First-principles data

[r2SCAN meta-GGA] LiBC2O6 (C2221, orthorhombic): unit cell volume = 423.6 Å³, number of atoms in the cell = 40, volume per atom = 10.59 Å³
[MACE-MPA-0 (machine-learned potential)] NbTaCu2O6 (C2/m, monoclinic): unit cell volume (40 atoms) = 585.0 Å³, volume per atom = 14.62 Å³
[MACE-MPA-0 (machine-learned potential)] Ga6N2P2SbAs (P1, triclinic): unit cell volume (12 atoms) = 228.2 Å³, volume per atom = 19.01 Å³
[DFT-LDA] CdK4AsP (R3m, rhombohedral): unit cell volume (hexagonal axes) = 720.8 Å³, number of formula units Z = 3